When SbNS2Cl6 (Immm) (at 2 GPa) is calculated with HSE06+D3, the longest center-to-vertex distance in the Sb coordination polyhedron is 2.375 Å and the volume strain ε$_{V}$ is -12.84 %.